crystal; symmetry; theory; net moment [μB/formula unit]
Sr2NO6H3; P-62m; DFT (PBE); 0.00
L21 AlZrCu2; -; DFT (PBE); 0.00
ZrSc2Te4; C2/m; r2SCAN+rVV10; 0.00
La2MgSnO6; R-3; HSE06 hybrid DFT; 0.00
PdLi2Cl6; Fddd; r2SCAN+rVV10; 0.00
V3Au2; I4/mmm; r2SCAN meta-GGA; 0.00
Fe5Si; P6_3/mmc; r2SCAN meta-GGA; 12.44
CaMg4Ag2; I4/mmm; r2SCAN meta-GGA; 0.00